DFT results

| Formula | Symmetry | Method | Remark | Magnetic moment [μB per formula unit] |
|---|---|---|---|---|
| titanium(III) oxyfluoride | Pmmn | PBE | - | 0.00 |
| copper vanadium selenide | Pmn21 | r2SCAN | - | 0.00 |
| AlNiMn | I4mm | r2SCAN | - | 0.00 |
| Tl3Ti5 | Cmmm | PBEsol | another spin order may be lower | 0.74 |
| AlFeRuTi | F-43m | WC | other calculations of this phase find no net moment | 0.72 |
| Fe2Sr3O5Br2 | I4/mmm | r²SCAN+U+rVV10 | - | 0.00 |
| Pd2RhCo2Fe | Amm2 | r2SCAN | - | 9.10 |
| CoNiBa4N4 | P4/mmm | PBE | - | 0.00 |
| RbPb26Se26F | Cm | HSEsol | - | 0.00 |
| cobaltous chromate | Cmcm | r2SCAN | other calculations of this phase find no net moment | 2.16 |
| Ti2BC | C2/m | r2SCAN | - | 0.00 |
| Sr6YAlB6O18 | R-3 | r²SCANh | - | 0.00 |
| Au2Ca | Fd-3m | r2SCAN | - | 0.00 |
| Pd9Mn2Nb | P4/mmm | r2SCAN | the magnetic order is undecided | 0.00 |
| TiGa2O2 | Cm | r2SCAN | the magnetic order is undecided | 0.2 |
| NiFeBaAs2 | I-4m2 | r2SCAN | - | 0.00 |